First-principles data

r2SCAN meta-GGA predicts that Be$_8$B$_3$ [I4/mmm] has a cell volume (22 atoms) of 175.1 Å³ and a volume per atom of 7.960 Å³.